{"compound": "HgZn4S2Te3", "space_group": "R3m", "method": "DFT-PBEsol", "unit cell volume (hexagonal axes, 30 atoms) [Å³]": 765.8}
{"compound": "YInBr6", "space_group": "C2", "method": "DFT (LDA)", "unit cell volume [Å³]": 487.6, "number of atoms in the cell": 16}
{"compound": "MnSe", "space_group": "R-3m", "method": "DFT-PBEsol", "unit-cell volume (hexagonal axes) [Å³]": 111.5, "number of atoms in the cell": 6}
{"compound": "MnFe3Co3Rh", "space_group": "P4/mbm", "method": "DFT-r2SCAN", "cell volume [Å³]": 387.2, "number of atoms in the cell": 32}
{"compound": "In3GaAs3Sb", "space_group": "Cm", "method": "PET-MAD-S 1.6+D3(BJ) (machine-learned potential)", "volume of the unit cell [Å³]": 449.5, "number of atoms in the cell": 16, "volume per atom [Å³]": 28.09}
{"compound": "LiBi2FeS5", "space_group": "P2/m", "method": "DFT-r2SCAN", "unit-cell volume (18 atoms) [Å³]": 433.8, "volume per atom [Å³]": 24.10}
{"compound": "Ti2TaNbCo8", "space_group": "R3m", "method": "DFT-PBE", "unit cell volume (hexagonal axes) [Å³]": 446.1, "number of formula units Z": 3}
{"compound": "ZnTi2P2Cl2", "space_group": "Cm", "method": "DFT-PBE", "unit-cell volume (14 atoms) [Å³]": 285.6}
{"compound": "NbMo2CrN4", "space_group": "P-6m2", "method": "MACE-MPA-0 (machine-learned potential)", "unit cell volume (8 atoms) [Å³]": 79.14}
{"compound": "Sr8CuN4", "space_group": "R-3m", "method": "PET-OMAD-S (machine-learned potential)", "conventional cell volume (hexagonal axes, 39 atoms) [Å³]": 1061}
{"compound": "face-centered cubic Ti", "method": "CHGNet 0.3.0 (machine-learned potential)", "unit cell volume [Å³]": 69.74, "number of atoms in the cell": 4, "volume per atom [Å³]": 17.44}
{"compound": "NaTl", "space_group": "Cmcm", "method": "r2SCAN+rVV10", "unit-cell volume (Z = 8) [Å³]": 455.5, "volume per atom [Å³]": 28.47}
{"compound": "Sn3SeTe2", "space_group": "Pmmn", "method": "DFT-PBEsol", "unit cell volume (Z = 2) [Å³]": 354.6}
{"compound": "Te2Se", "space_group": "P63mc", "method": "r2SCAN+D4", "cell volume V (Z = 2) [Å³]": 183.8, "volume per atom [Å³]": 30.63}
{"compound": "Na2RhF5", "space_group": "Cmcm", "method": "DFT-r2SCAN", "conventional cell volume (Z = 4) [Å³]": 484.2}
{"compound": "La2NiPd3Ga4", "space_group": "P-4m2", "method": "DFT-r2SCAN", "conventional cell volume [Å³]": 191.3, "number of atoms in the cell": 10, "volume per atom [Å³]": 19.13}
{"compound": "InAlS3", "space_group": "P61", "method": "DFT-r2SCAN", "unit cell volume [Å³]": 714.6, "number of atoms in the cell": 30}
{"compound": "Al2In2PAs3", "space_group": "C2/m", "method": "CHGNet 0.3.0 (machine-learned potential)", "cell volume [Å³]": 349.0, "number of formula units Z": 2}
{"compound": "Ta6RhIr5", "space_group": "Immm", "method": "DFT-r2SCAN", "cell volume V [Å³]": 379.0, "number of atoms in the cell": 24}
{"compound": "Pb2SeS", "space_group": "P4/mmm", "method": "DFT-HSE06", "volume of the conventional unit cell [Å³]": 112.1, "number of formula units Z": 1, "volume per atom [Å³]": 28.02}
{"compound": "ZrBe8Sn7As16", "space_group": "I-4", "method": "r2SCANh", "cell volume V (Z = 2) [Å³]": 1418}
{"compound": "AlMoCo2", "space_group": "Cmmm", "method": "DFT (LDA)", "cell volume V [Å³]": 94.73, "number of formula units Z": 2}
{"compound": "hexagonal close-packed Mg", "method": "DFT-r2SCAN", "unit-cell volume [Å³]": 44.84, "number of atoms in the cell": 2}
{"compound": "CdBiS2I", "space_group": "C2/m", "method": "DFT-HSE06", "volume of the conventional unit cell (Z = 4) [Å³]": 550.2}